{"compound": "RuPt2AgAl4", "space_group": "Pmmm", "method": "PBEsol", "density ρ [g/cc]": 10.27, "mean nearest-neighbour distance [Å]": 2.626, "lattice constant a [Å]": 3.075, "unit-cell edge length b [Å]": 5.871, "lattice parameter c [Å]": 6.332, "avg. NN distance at the Ru site (8 neighbors) [Å]": 2.601}
{"compound": "La3CuSiSe7", "space_group": "P63", "method": "r2SCAN and r2SCAN+rVV10", "max. EO coefficient rij [pm/V]": 0.73, "maximum electro-optic figure of merit n³r [pm/V]": 14.8, "largest n³r divided by the dielectric constant along the field [pm/V]": 0.96}